We ran r2SCAN on Ir2TiV5 (No. 115) and found that its C_abs/V of a small sphere in water (400–700 nm) is 10 μm²/μm³ and its C_abs/V of a small sphere in water (700–1350 nm) is 2.7 μm²/μm³.

We ran r²SCAN+rVV10 on Ca4YSe5 (I4/mmm) and found that its C_abs/V of a small sphere in water (400–700 nm) is 1.4 μm²/μm³ and its C_abs/V of a small sphere in water (700–1350 nm) is 19 μm²/μm³.

When CoSi2Zr (No. 71) is calculated with r2SCAN, the C_abs/V of a small sphere in water (400–700 nm) is 9.5 μm²/μm³ and the C_abs/V of a small sphere in water (700–1350 nm) is 5.5 μm²/μm³.

When Fr2NaI (P4/mmm) is calculated with r²SCAN+rVV10, the C_abs/V of a small sphere in water (400–700 nm) is 20 μm²/μm³ and the C_abs/V of a small sphere in water (700–1350 nm) is 30 μm²/μm³.

When NiPtV (No. 59) is calculated with r2SCAN, the C_abs/V of a small sphere in water (400–700 nm) is 7.4 μm²/μm³ and the C_abs/V of a small sphere in water (700–1350 nm) is 3.3 μm²/μm³.

We ran r2SCAN on SrPd4Zn8 (I4/mmm) and found that its C_abs/V of a small sphere in water (400–700 nm) is 25 μm²/μm³ and its C_abs/V of a small sphere in water (700–1350 nm) is 3.4 μm²/μm³.

When Ca5PtGa2 (I4/mcm) is calculated with r2SCAN, the C_abs/V of a small sphere in water (400–700 nm) is 32 μm²/μm³ and the C_abs/V of a small sphere in water (700–1350 nm) is 7.3 μm²/μm³.

We ran r2SCAN on Ag3Al4GaLa2 (No. 115) and found that its C_abs/V of a small sphere in water (400–700 nm) is 18 μm²/μm³ and its C_abs/V of a small sphere in water (700–1350 nm) is 6.8 μm²/μm³.